HP-Bi2O3 by DFT (r2SCAN) → switching energy barrier ΔE (upper limit) 214 meV atom⁻¹, polar double-well depth (upper bound) 214 meV atom⁻¹, intrinsic coercive field E_c (upper bound) 44.9 MV/cm, E_nonpolar − E_polar 214 meV atom⁻¹
La10Bi8O27 (P1) by DFT (r2SCAN) → switching energy barrier ΔE (upper limit) 31.3 meV atom⁻¹, polar double-well depth (upper bound) 27.3 meV atom⁻¹, intrinsic coercive field E_c (upper bound) 64.0 MV/cm, E_nonpolar − E_polar 27.3 meV atom⁻¹